First-principles data

Q: What does PET-OMat-S (machine-learned potential) give for orthorhombic La₂Ni₃PdAs₄ (#21) (remark: doubtful: the cell and its end members may not have kept one structure)?
A: The mixing enthalpy with respect to I4/mmm LaNi₂As₂ and I4/mmm LaPd₂As₂ is 14.89 meV per atom.

Task: estimate the r2SCAN+rVV10 result for NH4H2PO2 (Cmme).
Answer: m_h* (∥ a) 1.9 m₀, m_h* (∥ c) 2.3 m₀ and hole mass along the b-axis 3.9 m₀